| crystal | space group | case | experiment | theory | result |
|---|---|---|---|---|---|
| RbNdP$_{4}$O$_{12}$ (rubidium neodymium tetraphosphate) | C2/c | calculated at 300 K | - | DFT-r2SCAN | κ$_{L}$ 1.3 W/(m·K); κ$_{lat}$ without phonon-isotope scattering 1.3 W/(m·K); lattice thermal conductivity including grain-boundary scattering (100 nm grains) 1.1 W/(m·K); lattice thermal diffusivity (D$_{lat}$) 0.67 mm²/s; volumetric specific heat at constant volume 1.92 MJ/(m³ K); heat-capacity-weighted anharmonic linewidth-to-frequency ratio in percent 3.0 |
| LuAP (lutetium orthoaluminate) | - | calculated at 300 K | thermal conductivity 11 W/(m K) (perovskite, single crystal, 298 K, undoped, approximate average of literature data) | DFT-r2SCAN | κ$_{L}$ 11 W/(m·K); κ$_{lat}$ without phonon-isotope scattering 11 W/(m·K); lattice thermal conductivity including grain-boundary scattering (100 nm grains) 6.2 W/(m·K); lattice thermal diffusivity (D$_{lat}$) 3.7 mm²/s; volumetric specific heat at constant volume 3.02 MJ/(m³ K); heat-capacity-weighted anharmonic linewidth-to-frequency ratio in percent 1.4 |
| CaVP$_{2}$O$_{7}$ | P$\bar{1}$ | calculated at 300 K | - | r2SCAN+U | κ$_{L}$ 3.0 W/(m·K); κ$_{lat}$ without phonon-isotope scattering 3.0 W/(m·K); lattice thermal conductivity including grain-boundary scattering (100 nm grains) 2.5 W/(m·K); lattice thermal diffusivity (D$_{lat}$) 1.3 mm²/s; volumetric specific heat at constant volume 2.34 MJ/(m³ K); heat-capacity-weighted anharmonic linewidth-to-frequency ratio in percent 2.4 |
| monoclinic Cu$_{2}$SiS$_{3}$ | Cc | calculated at 300 K | thermal conductivity 1.2 W/(m K) (low-temperature allotrope, polycrystal, 298 K) | DFT-r2SCAN | κ$_{L}$ 4.5 W/(m·K); κ$_{lat}$ without phonon-isotope scattering 4.5 W/(m·K); lattice thermal conductivity including grain-boundary scattering (100 nm grains) 2.0 W/(m·K); lattice thermal diffusivity (D$_{lat}$) 2.2 mm²/s; volumetric specific heat at constant volume 2.07 MJ/(m³ K); heat-capacity-weighted anharmonic linewidth-to-frequency ratio in percent 3.7 |
| ordered Mg$_{0.5}$Hg$_{0.5}$SnAs$_{2}$ | I$\bar{4}$ | calculated at 300 K | - | r2SCAN+rVV10 | κ$_{L}$ 2.4 W/(m·K); κ$_{lat}$ without phonon-isotope scattering 2.4 W/(m·K); lattice thermal conductivity including grain-boundary scattering (100 nm grains) 1.3 W/(m·K); lattice thermal diffusivity (D$_{lat}$) 1.7 mm²/s; volumetric specific heat at constant volume 1.41 MJ/(m³ K); heat-capacity-weighted anharmonic linewidth-to-frequency ratio in percent 1.9 |
| CsNa2Be6(BO3)5 | C2 | at 300 K | - | DFT-r2SCAN | κ$_{L}$ along b 1.8 W/(m·K); c-axis lattice thermal conductivity 1.7 W/(m·K) |
| KLiSi$_{2}$O$_{5}$ | P2$_{1}$ | calculated at 300 K | - | DFT-r2SCAN | κ$_{lat}$ (a axis) 1.3 W/(m·K); κ$_{L}$ along b 3.4 W/(m·K); c-axis lattice thermal conductivity 2.6 W/(m·K) |
| Sr$_{2}$SnSe$_{3}$F$_{2}$ | Pnma | calculated at 300 K | - | DFT-r2SCAN | κ$_{lat}$ (a axis) 1.2 W/(m·K); κ$_{L}$ along b 0.82 W/(m·K); c-axis lattice thermal conductivity 0.97 W/(m·K) |